Simulation summary

PBEsol+DMFT gives TiAuZnGa [Pmmm] a linear specific heat coefficient γ of 5.844 mJ/(mol K²).
PBEsol+DMFT gives TiNbMo₅ [Fmm2] a linear specific heat coefficient γ of 16.429 mJ/(mol K²).
r2SCAN predicts that MoCoGa [I4mm] has an E above hull of 103 meV atom⁻¹, a cohesive energy of 4.46 eV/atom, a N(EF) of 0.45 per eV per atom, a bare Sommerfeld coefficient of 3.15 mJ/(mol K²) and a ρ of 9.46 g/cm^3.
r2SCAN+rVV10 predicts that ZrSnSe₄ [P2/m] has an E above hull of 62 meV atom⁻¹, a cohesive energy of 4.32 eV/atom, a N(EF) of 0.13 per eV per atom, a bare Sommerfeld coefficient of 1.86 mJ/(mol K²), a ρ of 5.57 g/cm^3 and an E_form (SOC) of -0.943 eV/atom.